Calculated properties

* In<sub>2</sub>AlP<sub>3</sub> (P3m1): r²SCANh theoretical band gap 2.20 eV